Simulation summary

r²SCAN with HSE06 band edges gives a Se self-interstitial (Se_i) in chalcopyrite AgGaSe2 (in the growth that favours it most) a charge-state +2 formation energy (EF at the VB maximum) of 1.40 eV, a charge-state +1 formation energy (EF at the VB maximum) of 1.28 eV, a charge-state 0 formation energy (EF at the VB maximum) of 1.64 eV and a charge-state -1 formation energy (EF at the VB maximum) of 3.85 eV.
DFT (r2SCAN) gives Hf3RhSi3 [#63] an abs. cross section per particle volume (small sphere in water, 400–700 nm) of 15 μm²/μm³ and an abs. cross section per particle volume (small sphere in water, 700–1350 nm) of 5.1 μm²/μm³.
hybrid DFT (HSE06) predicts that interstitial N in Si2ON2 [Cmc21] has a ZPL (e⁻ capture at q = 0) of 3.30 eV, a reorganisation energy λ for electron capture by a centre of charge 0 of 1.75 eV, an emission peak energy for radiative electron capture in charge state 0 of 1.54 eV and a luminescence band width at room temperature for capture of an electron by the defect with charge 0 of 0.99 eV.
DFT (PBEsol) gives Lu4NO3 [#221] (on the lattice of Sc4NO3) a λep of 0.440 and a 300 K electron mean free path of 10.48 nm.
r²SCAN+rVV10 predicts that NiSb2(010) with an Y2C(0001) overlayer has an interface separation energy of 2.44 J/m^2, a smallest cross-interface atomic separation of 2.96 Å and a work function difference (film minus the substrate) of -0.585 eV.
hybrid DFT (HSE06) gives Pd3SSeTl2 [#160] a density of states N(E) averaged over approximately EF ± 0.2 eV of 0.403 states/eV per atom, a GH of 10.44 GPa, a Young's modulus (Voigt–Reuss–Hill average) of 29.47 GPa, a c11 of 73.86 GPa, a c12 of 60.73 GPa and a c13 of 39.12 GPa.
r²SCAN+rVV10 with HSE06 band edges predicts that a CdF2(111)/MgTe(10-10) junction has a valence-band offset (film minus the substrate) of -3.84 eV and a conduction-band offset (film minus the substrate) of -1.73 eV.
DFT (r2SCAN) gives CCeSi2W2 [#123] a magnitude of the Ce spin magnetic moment with spin-orbit coupling of 0.70 Bohr magnetons.